DFT-r2SCAN predicts that tetragonal ditantalum boride (Ta2B) in P42/mnm, No. 136 has a cell volume (6 atoms) of 89.70 Å³. r2SCAN+rVV10 gives orthorhombic Zr3Te7 in Pmmn, No. 59 a volume of the conventional unit cell of 632.0 Å³ and a number of formula units Z of 2. DFT-r2SCAN gives Ba2ThTa2N6 in I4/mmm a unit cell volume (Z = 2) of 356.4 Å³. DFT-r2SCAN predicts that tetragonal Sr2PdAu4Sn3 in P-4m2, No. 115 has a unit cell volume of 240.2 Å³ and a number of formula units Z of 1. r2SCAN+U gives cubic Mg6MnO8 in Fm-3m, No. 225 a unit cell volume of 585.6 Å³ and a number of atoms in the cell of 60. PET-OMAD-S (machine-learned potential) gives orthorhombic Mg2Zn2S3Se in Cmm2, No. 35 a cell volume V of 346.3 Å³ and a number of formula units Z of 2. DFT-r2SCAN predicts that tetragonal Sr2ZnO2ClBr in I4mm, No. 107 has a unit-cell volume of 268.1 Å³ and a number of atoms in the cell of 14. DFT-r2SCAN predicts that BaPbHf2O6 in Amm2 has a unit cell volume (20 atoms) of 288.8 Å³.